| Compound | Functional | Interface energy [J/m²] |
|---|---|---|
| Pt$_{2}$Ge/InGaP$_{2}$(001) | DFT (r2SCAN) | 0.273 |
| V$_{4}$As$_{3}$/CdSe(0001) | DFT (r2SCAN) | 0.74 |